According to r²SCAN, As₃C₃Hf₄Ta₂ (C2/c, #15) has a unit cell volume (Z = 4) of 728.2 Å³. At the r²SCAN level, Lu₆MnPb₂ intermetallic (P6̄2m, #189) shows a unit-cell volume (9 atoms) of 238.6 Å³ and a volume per atom of 26.51 Å³. At the PBE+D3(BJ) level, the magnesium zinc tin oxide MgZnSnO₄ (Pmc2₁, #26) shows a unit cell volume of 162.0 Å³ and a number of atoms in the cell of 14. According to DFT-LDA, PdPt2Co3O6 (C2/m) has a volume of the unit cell of 236.2 Å³ and a number of atoms in the cell of 24. According to HSE, Ge₄N₄OS (Cm, #8) has a conventional cell volume of 291.1 Å³, a number of atoms in the cell of 20 and a volume per atom of 14.55 Å³. According to r²SCAN, orthorhombic cesium aluminum hydride has a volume of the conventional unit cell of 472.8 Å³ and a number of formula units Z of 4. According to HSE, the lead yttrium telluride PbY₂Te₄ (Pnma, #62) has a unit cell volume (28 atoms) of 957.6 Å³. According to r²SCAN, the zinc gallium telluride Zn₃Ga₂Te₆ (C2, #5) has a volume of the unit cell of 659.1 Å³ and a number of formula units Z of 2.